r²SCAN predicts that Au8 Ga2 Sc1 (P-1) has a V/N of 17.4 Å³/atom.

r²SCAN gives Ni2 Pb1 Sc2 (Immm) a lowest zone-center optical phonon frequency (negative if imaginary) of 71.13 cm-1.